Calculations on Cu5ZnGe in C2/c with DFT (r2SCAN) yield a Ge 4p PDOS per atom integrated over occupied states of 3.4 and a band center ε_4p − E_F of occupied Ge states of -4.14 eV. Calculations on MnPd8Ge2 in Cm with DFT (r2SCAN) yield a Ge 4p PDOS per atom integrated over occupied states of 2.7 and a band center ε_4p − E_F of occupied Ge states of -4.23 eV.